| compound | space group | method | hole effective mass (harmonic mean over directions) [m_e] |
|---|---|---|---|
| rhombohedral CdIn2MgCl6 | R3, No. 146 | HLE16 | 2.657 |